- Cu3TaS3Te [R3m, #160]: r2SCAN+D3(BJ) relative permittivity εr (electronic contribution, averaged over directions) 6.527, polarization-averaged long-wavelength refractive index 2.555